Computed values

At the r2SCAN level, orthorhombic LiInS2 shows a shallow-donor binding energy in the hydrogenic effective-mass approximation of 93.7 meV, an orbit radius of a donor electron in the hydrogenic model of 10.3 Å and an ε_static (point-charge screening) of 7.5.
At the r2SCAN+rVV10 level, thallium uranium tin selenide (Tl3USn2Se6) (#12) shows a mean net atomic charge of Tl from Bader analysis of 0.55 e, a mean net atomic charge of U from Bader analysis of 1.94 e, a mean net atomic charge of Sn from Bader analysis of 0.97 e and a mean net atomic charge of Se from Bader analysis of -0.92 e.